Simulation summary

compound & symmetry & case & method & linear-response Néel temperature T_N [K] & lab value \\
\hline
MnCl2 & P42/mnm & transition: Néel & r2SCAN linear response, Monte Carlo & 144 & MnCl2 (R-3m): Néel temperature 2 K \\
tetragonal RbFeO2 & I-42d & transition: Néel & r2SCAN linear response, Monte Carlo & 1082 & - \\
monoclinic CoF3 & C2/c & transition: Néel & PBE+U linear response, Monte Carlo & 387 & CoF3 (R-3c): Néel temperature 460 K (Mössbauer spectroscopy) \\